Task: estimate the r2SCAN result for the (001) facet of Fe₇Al (space group C2/m).
Answer: surface energy σ 2.49 J/m2

Q: What does r2SCAN give for the (100) facet of PrNiRhAs₂ (space group P4/nmm)?
A: The surface energy σ is 1.05 J/m2.

Task: estimate the r2SCAN result for the (110) facet of Na₃AlO₃ (space group C2/m).
Answer: surface energy σ 0.74 J/m2

Task: estimate the MACE-MPA-0 (machine-learned potential) result for the (001) surface of CoCu8 (space group I4/mmm) (3.6 Å film).
Answer: surface energy σ 1.51 J/m2

Task: estimate the r2SCAN result for the (101̄0) facet of SrPt₅ (space group P6/mmm).
Answer: surface energy σ 1.56 J/m2

Task: estimate the r2SCAN result for the (100) surface of double perovskite Ba2MgWO6 (space group Fm-3m).
Answer: surface energy σ 1.30 J/m2

Task: estimate the r2SCAN result for the (113̄) facet of VO (space group R3̄m).
Answer: surface energy σ 1.74 J/m2

Q: What does r2SCAN+U give for the (011) facet of BeRh₂O₄ (space group Pnma) (remark: may be polar)?
A: The surface energy σ is 1.99 J/m2.